First-principles data

r2SCAN+U gives Ag$_{2}$VF$_{6}$ (P4$_{2}$/mnm) a conduction-band effective mass of 27.00 m_e.
DFT-r2SCAN gives Hf$_{3}$CSb (Cmcm) (remark: metallic, and in good metals electrons carry most of the heat) a κ$_{e}$ (Wiedemann–Franz, 300 K) of 20 W m⁻¹ K⁻¹, a Pugh ratio (K/G) of 1.81, a speed of longitudinal sound waves of 4.64 km/s, a transverse acoustic velocity of 2.62 km/s, an average speed of sound of 2.91 km/s, a T$_{D}$ of 331 K and a lower limit of lattice thermal conductivity of 0.80 W m⁻¹ K⁻¹.